Computed values

crystal  symmetry  case  functional  remark  result
V6C3P  R3  -  HSE12  -  density of states within about 0.2 eV of the Fermi level 0.284 states/eV per atom
Ti2Ag  I4/mmm  uniaxial strain ∥ [100]: -1%  DFT (LDA)  -  density of states within about 0.2 eV of the Fermi level 0.821 states/eV per atom; mean Fermi velocity 3.154 10⁵ m/s; energy relative to the unstrained cell 0.731 meV/atom; uniaxial stress, positive in tension -1.216 GPa
Pd2Tl3  P-3m1  -2.4% (10-10) biaxial strain, out-of-plane dimension fixed  DFT-PBEsol  -  density of states within about 0.2 eV of the Fermi level 0.267 states/eV per atom; energy relative to the unstrained cell 16.69 meV/atom; mean in-plane stress, positive in tension -5.568 GPa
ZnSnSeTe  Amm2  -  r2SCAN+rVV10  -  density of states within about 0.2 eV of the Fermi level 0.375 states/eV per atom; mean Fermi velocity 6.797 10⁵ m/s
ZnLaSn  P4/nmm  -  HISS+SOC  -  density of states within about 0.2 eV of the Fermi level 0.423 states/eV per atom
Heusler HfCo2Ga  -  uniaxial strain ∥ [111]: -3%  AM05  -  density of states within about 0.2 eV of the Fermi level 0.558 states/eV per atom; mean Fermi velocity 3.053 10⁵ m/s; spin polarisation near the Fermi level 34.08 %; largest spin moment on one atom 0.496 μB; energy relative to the unstrained cell 10.93 meV/atom; uniaxial stress, positive in tension -9.238 GPa
Hf4NbN5  I4/m  (001) face, t_film = 6.7 Å  DFT-HSE06  doubtful  density of states within about 0.2 eV of the Fermi level 0.182 states/eV per atom
In4NAs3  R3m  -2.4% (0001) biaxial strain, out-of-plane dimension fixed  DFT-HSE06  -  density of states within about 0.2 eV of the Fermi level 0.063 states/eV per atom; energy relative to the unstrained cell 14.23 meV/atom; mean in-plane stress, positive in tension -3.986 GPa